According to DFT (r2SCAN), NaHg₂AlF₈ (No. 12) has a hull distance of 52 meV/atom, a cohesive energy of 3.61 eV/atom, a crystal density of 5.98 g/cm^3 and a formation energy E_f calculated with spin–orbit coupling (SOC) of -2.552 eV/atom.
According to r2SCAN+U, K₂VBr₂F₄ (No. 69) has a hull distance of 8 meV/atom and a crystal density of 3.01 g/cm^3.
At the r2SCAN+rVV10 level, Li₃Ce₃PuSe₈ (No. 166) shows a hull distance of 43 meV/atom, a cohesive energy of 4.71 eV/atom, a crystal density of 5.59 g/cm^3 and a formation energy E_f calculated with spin–orbit coupling (SOC) of -1.834 eV/atom.
At the DFT (r2SCAN) level, defect stannite ZnGa2Se4 (I-42m) shows a hull distance of 8 meV/atom, a cohesive energy of 3.23 eV/atom and a crystal density of 5.14 g/cm^3. Experiment gives ZnGa2Se4 (defect chalcopyrite (uncertain)) a density of 5.21 g/cm³.
According to DFT (r2SCAN), Li2MnPoO6 (Pnn2) has a hull distance of 97 meV/atom, a cohesive energy of 4.15 eV/atom, a crystal density of 5.88 g/cm^3 and a formation energy E_f calculated with spin–orbit coupling (SOC) of -1.514 eV/atom.
According to DFT (r2SCAN), Ba₇Au₃ (No. 186) has a hull distance of 14 meV/atom, a cohesive energy of 2.95 eV/atom, a crystal density of 5.74 g/cm^3 and a formation energy E_f calculated with spin–orbit coupling (SOC) of -0.500 eV/atom.
At the r2SCAN+rVV10 level, BTe (No. 166) shows a hull distance of 130 meV/atom, a cohesive energy of 4.27 eV/atom, a crystal density of 5.54 g/cm^3 and a formation energy E_f calculated with spin–orbit coupling (SOC) of 0.141 eV/atom.
At the DFT (r2SCAN) level, K₃BrF₆ (No. 14) shows a hull distance of 46 meV/atom, a cohesive energy of 3.09 eV/atom and a crystal density of 2.70 g/cm^3.
At the r2SCAN+U level, K3Ni2AsO6 (C2/m) shows a hull distance of 194 meV/atom and a crystal density of 4.67 g/cm^3.
According to DFT (r2SCAN), PbReO₄Cl (No. 31) has a hull distance of 0.0 meV/atom, a cohesive energy of 4.97 eV/atom, a crystal density of 6.71 g/cm^3 and a formation energy E_f calculated with spin–orbit coupling (SOC) of -1.617 eV/atom.
At the DFT (r2SCAN) level, Na₃U₃TaN₈ (No. 166) shows a hull distance of 96 meV/atom, a cohesive energy of 5.59 eV/atom, a crystal density of 7.90 g/cm^3 and a formation energy E_f calculated with spin–orbit coupling (SOC) of -1.230 eV/atom.
At the r2SCAN+rVV10 level, CdZn3Se4 (Amm2) shows a hull distance of 19 meV/atom, a cohesive energy of 2.93 eV/atom and a crystal density of 5.43 g/cm^3.